Simulation summary

triclinic SnAl2Si3O11 (P1) was studied in r²SCAN+D3(BJ), where its unit cell volume (Z = 1) equals 224.4 Å³.